DFT results

1. Ba4N2FBr (space group R-3m): PBEsol conventional cell volume (hexagonal axes, 24 atoms) 602.7 Å³, volume per atom 25.11 Å³
2. ZrS3 (space group P2_1/m): r2SCAN+D3(BJ) conventional cell volume (8 atoms) 166.5 Å³, volume per atom 20.81 Å³
3. Cd2HgTe3 (space group P3m1): PET-OMat-S+D3(BJ) (machine-learned potential) conventional cell volume (6 atoms) 209.3 Å³
4. Zr3Mo5 (space group Im-3m): TM conventional cell volume 280.2 Å³, number of atoms in the cell 16